double perovskite NbCoSr2O6 (311) (Fm-3m, no. 225), terminated by half a layer of Nb, with SrO3 beneath; r2SCAN+U; specific surface energy 1.53 J/m2
cerium osmium silicide (Ce3OsSi) (Fmmm, no. 69), (111)-oriented surface; DFT (r2SCAN); specific surface energy 0.99 J/m2